compound; space group; system; functional; remark; result
Ni3Au; P63/mmc; on the lattice of Ni3In; DFT-LDA; -; computed band gap 0.00 eV
Zr4Fe; I4/m, tetragonal; -; DFT (r2SCAN); -; "Drude plasma energy ħΩ_p 3.26 eV; rms Fermi velocity ⟨v_F²⟩^(1/2) 2.73 ×10⁵ m/s; ρ_0λ product 13.7 ×10⁻¹⁶ Ω m²; smallest intraband plasma frequency 2.98 eV; Drude plasma energy (maximum over directions) 3.76 eV; ρλ along the most favorable axis 10.6 ×10⁻¹⁶ Ω m²"
Cs2SrCu2Cl6; C2/m; -; r2SCAN+rVV10; -; "V_zz(Cs) 0.78 ×10²¹ V/m²; EFG asymmetry parameter η at the Cs site 0.96; unsigned quadrupole coupling constant (QCC) of Cs 0.065 MHz; highest Cs NQR frequency 0.012 MHz; V_zz(Sr) -2.12 ×10²¹ V/m²; EFG asymmetry parameter η at the Sr site 0.49"
BiMg2O2(AsO4); Cmcm, orthorhombic; -; r2SCAN+rVV10; -; formation energy from the elements -2.13 eV per atom
Ca2AlTaO6; P4mm; -; DFT (r2SCAN); -; r²SCAN bandgap excluding SOC 3.29 eV
Ti3Pd2Zn2; R-3m, rhombohedral; -; DFT (r2SCAN); -; "average Bader volume per Ti atom 11.5 Å3; average Bader volume per Pd atom 20.7 Å3; average Bader volume per Zn atom 14.7 Å3"
Li2NiSi; F-43m; -; DFT (r2SCAN); -; formation energy from the elements -0.34 eV per atom
PtAuZn4; C2/m, monoclinic; -; DFT (r2SCAN); -; "real part of the dielectric function at 633 nm -17; imaginary part of the dielectric constant at a wavelength of 633 nm 15"
SrGd2BeO5; Pna2_1, orthorhombic; (011) surface; DFT (r2SCAN); -; specific surface energy 1.20 J m⁻²
AuGeAs; C2, monoclinic; -; DFT (r2SCAN); -; average volume per atom 21.8 Å³/atom
MgAs2; I4_122, tetragonal; -; PBEsol+D3; -; wavenumber of the lowest-lying optical phonon at the Brillouin zone centre (negative if imaginary) 79.21 1/cm
CaMg2BiN; P4/mmm, tetragonal; -; DFT (r2SCAN); -; electronic density of states N(E_F) with SO coupling 0.003 per eV per atom
SnHPO4; P21/c; -; r2SCAN+rVV10; -; "Sn phonon band center 109 1/cm; H phonon band center 1566 1/cm; P phonon band center 629 1/cm; O phonon band center 491 1/cm"
La2STeH2; P-3m1, trigonal; -; r2SCAN+D3(BJ); -; "mean electronic dielectric constant ε_∞ 7.695; static refractive index n(0) averaged over directions 2.774; refractive index difference n_e − n_o -0.023"
Fm-3m TiC(100) deposited on R-3c In5Cl9(01-12); -; -; r2SCAN+rVV10; -; "shortest nearest-neighbour distance across the interface 2.63 Å; potential step due to the interface dipole -0.32 eV"
MnMo2O7; C2/c, monoclinic; -; DFT (r2SCAN); -; bulk modulus B_0 22 GPa
glassy tin germanium gallium oxide (Sn0.79Ge0.16Ga0.05O1.975); -; -; r2SCAN+rVV10; a learned potential made the glass; "harmonic phonon specific heat at 100 K 0.161 J/(g K); harmonic phonon specific heat at 150 K 0.243 J/(g K); harmonic phonon specific heat at 200 K 0.307 J/(g K); harmonic phonon specific heat at 250 K 0.356 J/(g K); harmonic phonon specific heat at 300 K 0.392 J/(g K); harmonic phonon specific heat at 400 K 0.440 J/(g K)"
RbLiRhF6; P312, trigonal; -; hybrid DFT (HSE06); -; computed band gap 2.27 eV
Ru2Si on Si(001), with segregated Sb; -; -; r2SCAN with HSE06 band edges; this method failed its lab check; "n-type Schottky barrier 0.46 eV; p-type Schottky barrier 0.66 eV"
RbK2PdF6; P2_1/c, monoclinic; -; DFT (r2SCAN); -; "shortest Pd–F distance 1.96 Å; shortest K–F distance 2.60 Å; shortest Rb–F distance 2.69 Å"
Ba5Si2N6; P2_12_12_1, orthorhombic; C substituting for N, site 4a: 0.06 0.82 0.39; r2SCAN with HSE06 band edges; -; "ZPL (h⁺ capture at q = -1) 1.54 eV; relaxation energy E_rel (hole capture, initial charge -1) 0.42 eV; mean phonon energy ħω for hole capture at q = -1 55 meV; lower bound on the Huang–Rhys factor S for hole capture in charge state -1 7.6; classical barrier ΔE_b for non-radiative hole capture in the -1 charge state 0.75 eV; peak emission energy E_em for hole capture at charge -1 (if radiative) 1.12 eV"
La4Ge3; I-43d, cubic; -; DFT (r2SCAN); -; "pressure coefficient dω/dp of the highest optical phonon 2.7 cm-1/GPa; Grüneisen constant of the highest-frequency vibration 0.90; minimum mode Grüneisen parameter for frequencies at or above 50 cm-1 0.5; volumetric elastic modulus 52 GPa"
molybdenum trioxide (MoO3); P6_3/m, hexagonal; H interstitial, μ_i fixed by the host's decomposition phases; r2SCAN with HSE06 band edges; -; defect formation energy at mid-gap 0.39 eV
eta-Fe5Si3; -; Ga substituting for Fe (15-fold site), 1 out of 20; PBEsol+DMFT; -; "long-time d-shell moment in the paramagnet (maximum over sites) 1.163 μ_B; maximum short-time (τ = 0) d-shell moment 2.024 μ_B"
La5V2O12; C2, monoclinic; -; r2SCAN+U; -; formation energy from the elements -3.42 eV per atom
MgNb2Ru3; P4/mmm, tetragonal; -; DFT (r2SCAN); -; bulk modulus B_0 179 GPa
BiMn3O8; P4332; -; r2SCAN+U; -; "11 component of the elastic stiffness tensor in Voigt notation 149 GPa; 12 component of the elastic stiffness tensor in Voigt notation 71.2 GPa; 44 component of the elastic stiffness tensor in Voigt notation 79.7 GPa"
Fm-3m Cu(100) on Fm-3m LiCl(100); -; -; r2SCAN+rVV10; this method failed a lab check: work of separation; work of separation (WoS) 0.443 J m⁻²
WMo3Te2S6; P-6m2, hexagonal; -; r2SCAN with spin–orbit coupling; The undoped crystal's own electrons and holes change the coefficient by 10 μV/K or more up to 10²⁰ per cm³ at 300 K, up to 10²⁰ at 600 K and up to 10²¹ at 900 K, and the second set's often at heavier doping and lower temperature too. Those values, of which some even have their sign reversed, hang on the overlap, and on giving electrons and holes the same relaxation time. r2SCAN can close a real gap; "undoped Seebeck coefficient α at 300 K (scattering rate ∝ DOS) 5 μV/K; undoped Seebeck coefficient α at 600 K (scattering rate ∝ DOS) 0 μV/K; undoped Seebeck coefficient α at 900 K (scattering rate ∝ DOS) -3 μV/K"
ScZnIn; P6_3mc, hexagonal; (11-20) surface, 4.5 Å thick; HISS; -; density of states within about 0.2 eV of the Fermi energy 0.426 states/eV per atom
OsSbSe; P2_1/c, monoclinic; S substituting for Se, Δμ at the growth limit of lowest defect ΔH_f; r2SCAN with HSE06 band edges; further charges may be stable; "charge-state +1 formation energy (E_F at the VB maximum) 0.24 eV; charge-state 0 formation energy (E_F at the VB maximum) 0.12 eV"
Zr5Ga2Sn2; Cmce, orthorhombic; -; DFT (r2SCAN); -; "real part of the dielectric function at 633 nm 3.8; imaginary part of the dielectric constant at a wavelength of 633 nm 16"